| Formula | Space group | Method | Volume per atom [Å^3/atom] |
|---|---|---|---|
| LaNi₃Si | P4mm, #99 | DFT (PBEsol) | 15 |